We ran HSE06 hybrid DFT on Ba2CuHfSe5 (Cmc21) and found that its calculated energy gap is 0.00 eV.